DFT results

Q: What does PET-OMAD-S (machine-learned potential) give for MgAg$_{4}$Cd$_{2}$Sn [R$\bar{3}$m]?
A: The unit cell volume (hexagonal axes, Z = 3) is 448.4 Å³ and the volume per atom is 18.68 Å³.

Task: estimate the PET-OMAD-S+D3(BJ) (machine-learned potential) result for MgCu$_{2}$SiSTe$_{3}$ [Cm].
Answer: cell volume (16 atoms) 380.5 Å³

Task: estimate the PBE result for AlTaO$_{4}$ [I4$_{1}$md].
Answer: volume of the unit cell (Z = 4) 254.5 Å³

Task: estimate the SevenNet-0 (machine-learned potential) result for Ga8N [I4/mmm].
Answer: unit-cell volume 307.4 Å³ and number of atoms in the cell 18

Task: estimate the r²SCAN result for Pd$_{4}$Ge [P$\bar{1}$].
Answer: volume of the unit cell (Z = 2) 149.4 Å³

Task: estimate the r²SCAN result for Ni2Au [Fd-3m].
Answer: unit cell volume (24 atoms) 305.0 Å³ and volume per atom 12.71 Å³

Q: What does PET-OMAD-S (machine-learned potential) give for In$_{3}$BN$_{4}$ [P$\bar{6}$m2]?
A: The volume of the conventional unit cell (8 atoms) is 107.7 Å³ and the volume per atom is 13.46 Å³.

Q: What does vdW-DF2 give for P [Im-3m]?
A: The conventional cell volume (2 atoms) is 35.47 Å³ and the volume per atom is 17.74 Å³.

Q: What does PET-MAD-S 1.6 (machine-learned potential) give for YRh$_{2}$Zn$_{2}$ [P4/mbm]?
A: The unit cell volume (Z = 2) is 159.2 Å³.

Q: What does PET-OMAD-S (machine-learned potential) give for SrAgGa [Imm2]?
A: The volume of the unit cell (12 atoms) is 282.4 Å³.

Task: estimate the r2SCAN+U result for CoZrRuO$_{6}$ [P$\bar{3}$1c].
Answer: cell volume V (Z = 2) 193.1 Å³

Q: What does PBEsol give for In$_{2}$GaAlAs$_{4}$ [R3m]?
A: The cell volume (hexagonal axes) is 611.7 Å³ and the number of formula units Z is 3.

Task: estimate the PBEsol result for SnIn$_{2}$Se$_{2}$Te$_{2}$ [Imm2].
Answer: volume of the conventional unit cell (Z = 2) 393.9 Å³

Q: What does r2SCAN+rVV10 give for RbAgZnSe$_{2}$ [Cmme]?
A: The volume of the unit cell (20 atoms) is 539.2 Å³.

Q: What does r²SCAN give for tau-Co$_{23}$B$_{6}$?
A: The unit cell volume is 1116 Å³ and the number of atoms in the cell is 116.

Task: estimate the PET-OMat-S (machine-learned potential) result for SrCaVO$_{4}$ [I4mm].
Answer: unit-cell volume 185.0 Å³ and number of atoms in the cell 14